Computed values

With r2SCAN, we obtain for SrCu₂S₂ [I4₁/amd, no. 141] a total spin moment of 0.00 μB per formula unit.
With r2SCAN+U, we obtain for BaPrCuFeO5 [P4mm] (remark: 4f moments left out) a total spin moment of 0.00 μB per formula unit.